Calculated properties

formula, symmetry, theory, energy cost of exfoliation per unit area (ΔE_exf) [meV/Å²], exfoliation energy per unit area without the van der Waals term [meV/Å²]
GdSBr, "Pmmn, No. 59", r2SCAN+rVV10, 13.2, 2.0